Simulation summary

AgMgVO4 [Pnma, orthorhombic] was studied in r²SCAN, where its electron density-of-states effective mass equals 2.4 mₑ, its conduction band effective density of states Nc at room temperature equals 9.6e+19 per cm³, its ΔE to next CB equals 0.00 eV, its effective mass (holes) equals 3.1 mₑ, its mh* (DOS) equals 8.9 mₑ and its valence-band effective DOS at room temperature equals 6.6e+20 per cm³.
Within r²SCAN, Ti2NbFe [P4/mmm] is found to have a real part of the dielectric function at 633 nm of -3.9 and an absorptive part ε2 of the complex permittivity for 633 nm light of 24.
SnBiTe3 [R-3] was studied in rev-vdW-DF2, where its computed band gap Eg equals 0.0 eV.
Within PET-MAD-S 1.6 (machine-learned potential), Ba2CuO3 [Immm, orthorhombic] (+0.5% [001] uniaxial strain) is found to have an average volume per atom of 17 Å³ per atom.
CaCoSi3 [Cmmm, orthorhombic] was studied in r²SCAN, where its number of electrons in occupied 3d states per Co atom equals 8.1, its DOS-weighted average of E − EF over occupied Co 3d states equals -1.91 eV, its number of electrons in occupied 3p states per Si atom equals 3.0 and its DOS-weighted average of E − EF over occupied Si 3p states equals -3.38 eV.
Within r²SCAN+rVV10 with HSE06 band edges, a vacant C site in C6H4CsNO3 [P2_1/c, monoclinic] (atomic position 4e: 0.49, 0.0, 0.66) (remark: further charges may be stable) is found to have a zero-phonon line for electron capture in charge state +1 of 2.81 eV, a relaxation energy for electron capture in charge state +1 of 0.66 eV, a mean phonon energy ħω for electron capture at q = +1 of 146 meV, an emission maximum assuming radiative electron capture by a center of charge +1 of 2.14 eV and an emission bandwidth at room temperature for electron capture by a center of charge +1 of 0.74 eV.
Within r²SCAN, Y2Fe2C3 [C2/m, monoclinic] is found to have a slope of ln(magnetic moment) vs. ln(volume) of 12.9 and an inverse volume compressibility of 125 GPa.
Sr2Mg5Au3 [Cmc2_1, orthorhombic] was studied in r²SCAN, where its number of electrons in occupied 5d states per Au atom equals 9.8 and its DOS-weighted average of E − EF over occupied Au 5d states equals -4.95 eV.
Electrons in Ca2HfS4 [Cmmm] was studied in r²SCAN with spin–orbit coupling, where its Seebeck coefficient at 900 K and a carrier concentration of 1e+18 cm⁻³ equals -668 uV/K, its Seebeck coefficient at 900 K and a carrier concentration of 1e+19 cm⁻³ equals -470 uV/K, its Seebeck coefficient at 900 K and a carrier concentration of 1e+20 cm⁻³ equals -279 uV/K and its Seebeck coefficient at 900 K and a carrier concentration of 1e+21 cm⁻³ equals -116 uV/K.
Within r²SCAN, Th2Al2C3 [Pnnm] is found to have a compression modulus of 149 GPa.
CeBr3 [P63/m] was studied in r²SCAN+U, where its compression modulus equals 29 GPa.
Within r²SCAN, Ti4FePt5 [P4/mmm, tetragonal] is found to have a real part of the dielectric function at 633 nm of 1.6 and an absorptive part ε2 of the complex permittivity for 633 nm light of 18.
Ag2PbHfO4 [P-6m2, hexagonal] was studied in r²SCAN, where its average volume per atom equals 17 Å³ per atom.
Within HSE06 with spin–orbit coupling, Ca3BiP [Pnma, orthorhombic] is found to have an intrinsic carrier density at 600 K of 2.5e+14 per cm³ and an intrinsic carrier density at 900 K of 3e+16 per cm³.
Within r²SCAN+U, BaSrCo2O6 [P-6m2, hexagonal] (remark: has imaginary modes) is found to have a largest imaginary phonon frequency of -147 cm^-1, a high-frequency edge of the phonon DOS of 693 cm^-1 and a frequency of the highest longitudinal optical (LO) mode at the Γ point of 680 cm^-1.
Within r²SCAN, CdBeSe2 [Pmc2_1, orthorhombic] is found to have a zz component of the Cd electric-field-gradient tensor in its principal axis system of -4.63 ×10²¹ V/m², an electric field gradient asymmetry η at the cadmium nucleus of 0.44, a zz component of the Be electric-field-gradient tensor in its principal axis system of -0.093 ×10²¹ V/m², an electric field gradient asymmetry η at the beryllium nucleus of 0.83, an absolute value of eQV_zz/h at the beryllium nucleus of 0.119 MHz and a position of the highest-frequency peak in the beryllium NQR spectrum of 0.066 MHz.
Sc4Au3Ge [R-3m, rhombohedral] was studied in r²SCAN, where its number of electrons in occupied 4p states per Ge atom equals 3.5 and its DOS-weighted average of E − EF over occupied Ge 4p states equals -2.64 eV.
Within r²SCAN with HSE06 band edges, a Li dopant on a Mg site in Mg2InSbN4 [Pmn2_1, orthorhombic] (atomic chemical potentials pinned by the products of host decomposition) (remark: further charges may be stable) is found to have a charge-state +1 formation energy (EF at the VB maximum) of 2.36 eV, a charge-state 0 formation energy (EF at the VB maximum) of 2.39 eV and a charge-state -1 formation energy (EF at the VB maximum) of 3.26 eV.
Within r²SCAN, the 189Os Mössbauer spectrum of Ba2AgOsO6 [I4/m] is found to have an Os isomer shift relative to a ¹⁸⁹Ir source of -1.75 mm/s.
ScRuAgIn [F-43m, cubic] was studied in r²SCAN, where its compression modulus equals 130 GPa.
Within MACE-MPA-0 (machine-learned potential), CuZnHgBO4 [I-4] is found to have a frequency of the lowest Γ-point optical mode (negative values denote imaginary frequencies) of -29.99 cm^-1.
Within r²SCAN+rVV10, Cs4Ce3USe8 [R-3m] is found to have a spontaneous magnetization of 0.13 T.
Within r²SCAN, VMn2 [I4/mmm, tetragonal] is found to have a frequency of the lowest Γ-point optical mode (negative values denote imaginary frequencies) of 192.6 cm^-1.
Within r²SCAN, La4Zn3Al [R-3m, rhombohedral] is found to have a zz component of the Al electric-field-gradient tensor in its principal axis system of -0.17 ×10²¹ V/m², an electric field gradient asymmetry η at the aluminum nucleus of 0.00, an absolute value of eQV_zz/h at the aluminum nucleus of 0.613 MHz and a position of the highest-frequency peak in the aluminum NQR spectrum of 0.184 MHz.
F substituting for O (next to 1 Cd and 3 Zn) in Mg2CdZnO4 [P3m1] (1 in 16) was studied in HSE06 (remark: doubtful: it includes the strain energy of another functional's geometry), where its energy of substitution equals -0.1 eV.
NiMn5O4(BO3)2 [Pmc2_1, orthorhombic] was studied in HSE06, where its magnitude of the largest Mn magnetic moment within atomic spheres equals 4.21 μ_B and its magnitude of the largest Ni magnetic moment within atomic spheres equals 1.71 μ_B.
PbCl6F2 [P-1, triclinic] was studied in r²SCAN+rVV10 shifted to the HSE06 gap, where its computed optical absorption onset relative to Eg equals 0.48 eV, its optical absorption edge at 10 μm⁻¹ (direct transitions only) equals 3.11 eV, its direct-transition absorption coefficient α(589 nm) equals 0.00 per μm and its maximum theoretical PV efficiency for a 0.5-micrometer-thick absorber (direct absorption only) equals 11.4 %.
Within r²SCAN, CaCu (100) [P2_1/m, monoclinic] (terminated by Ca over Cu and Ca) is found to have a work function Φ of 2.7 eV.
Within r²SCAN, the complex formed by a H interstitial and a vacant Hf site in monoclinic HfO2 [P2_1/c, monoclinic] (remark: the host may rearrange around v_Hf–H_i(-5); v_Hf–H_i(-5) may not be converged) is found to have a (3-/5-) transition level above the valence band of 4.49 eV.
TeSeO4 [Ima2, orthorhombic] was studied in r²SCAN, where its formation energy equals -0.9 eV per atom.
A sheet of SnS2 was studied in r²SCAN, where its a-axis lattice constant equals 3.670 Å, its mean nearest-neighbour (NN) spacing equals 2.574 Å, its thickness between the outermost atoms equals 2.925 Å, its shortest center-to-vertex distance in the S coordination polyhedron equals 2.574 Å and its maximum first-shell bond length around sulfur equals 2.574 Å.
Within r²SCAN+rVV10, Ba3AlBi3 [Cmce, orthorhombic] is found to have an average volume per atom of 40 Å³ per atom.